DFT-HSE06 run on ErSeI (Pmmn), electrons finished: Seebeck coefficient α for a doping density of 1e+18/cm³ at 300 K = -565 μV K⁻¹, Seebeck coefficient α for a doping density of 1e+19/cm³ at 300 K = -372 μV K⁻¹, Seebeck coefficient α for a doping density of 1e+20/cm³ at 300 K = -206 μV K⁻¹, Seebeck coefficient α for a doping density of 1e+21/cm³ at 300 K = -82 μV K⁻¹
DFT-r2SCAN run on orthorhombic MgRuGa₂ (Cmcm) finished: dip position in the reflection spectrum = 470 nm, R_min at the reflectivity dip = 42 %
r2SCAN+U run on rhombohedral Sr₃Cr(BO₃)₃ (R-3) finished: effective DOS N_v (T = 300 K) = 1.1e+21 cm⁻³, energy separation to the next valence band of the same spin = 0.00 eV, energy separation between the spin-up and spin-down valence-band maxima = 0.64 eV
r2SCAN+U and HSE06 run on orthorhombic RbVOF₃ (Pbam) finished: static dielectric constant = 6